Calculated properties

Within OFR2, AgRhPdZn (F-43m) is found to have a unit cell volume (16 atoms) of 232.7 Å³.